First-principles data

orthorhombic I1 Sb1 Se1 (Pnma, #62) was studied in rev-vdW-DF2, where its conventional cell volume equals 384.9 Å³ and its number of atoms in the cell equals 12.

CsTaSe3 (P63mc) was studied in PBEsol, where its conventional cell volume equals 294.2 Å³ and its number of atoms in the cell equals 10.

orthorhombic Cr5 W1 (Cmmm, #65) was studied in PET-OMat-S (machine-learned potential), where its conventional cell volume equals 149.2 Å³, its number of formula units Z equals 2 and its volume per atom equals 12.43 Å³.

Within PET-OMAD-S (machine-learned potential), trigonal As2 B3 Sb1 (P3m1, #156) is found to have a conventional cell volume (6 atoms) of 90.00 Å³ and a volume per atom of 15.00 Å³.

Ge3Si6C (Cm) was studied in GFN1-xTB (tight binding), where its conventional cell volume (20 atoms) equals 409.4 Å³.

Within LDA, cubic C1 Mn3 Zn1 (Pm-3m, #221) (remark: doubtful) is found to have a conventional cell volume of 51.89 Å³ and a number of atoms in the cell of 5.

Within PBEsol, rhombohedral Au1 K1 Rb2 Se2 (R3m, #160) is found to have a conventional cell volume (hexagonal axes) of 641.9 Å³, a number of formula units Z of 3 and a volume per atom of 35.66 Å³.

Within HSE06, monoclinic Ge2 K1 O6 Y1 (C2/c, #15) is found to have a conventional cell volume of 578.4 Å³ and a number of formula units Z of 4.